[r2SCAN] Bi2O2(AsO4) (P21/c, no. 14): zz component of the As electric-field-gradient tensor in its principal axis system = 3.90 ×10²¹ V/m², quadrupole asymmetry parameter for arsenic = 0.86, unsigned quadrupole coupling constant (QCC) of As = 29.3 MHz, position of the highest-frequency peak in the arsenic NQR spectrum = 16.4 MHz
[r2SCAN] La5YN5 (C2/m): nearest-neighbour Y–N distance = 2.48 Å, nearest-neighbour La–N distance = 2.50 Å
[r2SCAN] Au5Sb (C2/m, no. 12): mean Bader charge on gold atoms = -0.14 e, mean Bader charge on antimony atoms = 0.68 e
[HSE06] Ag2TcF6 (P42/mnm, no. 136): theoretical min. direct gap = 4.07 eV